First-principles data

Within derived from AFQMC on cohesion (with the RPA's size correction), ordered Hg₀.₅Zn₀.₅Se₀.₅S₀.₅ (No. 160) is found to have a correlation contribution to the cohesive energy of 1.17 eV per atom.